Q: What does DFT-r2SCAN give for the 237Np Mössbauer spectrum of Rb2TlNpBr6 (P21/c)?
A: The Np isomer shift δ (vs. NpAl<sub>2</sub>) is 29 mm/s.

Task: estimate the DFT-r2SCAN result for the 237Np Mössbauer spectrum of NpNiTlS<sub>3</sub> (P2<sub>1</sub>/m).
Answer: Np isomer shift δ (vs. NpAl<sub>2</sub>) 7 mm/s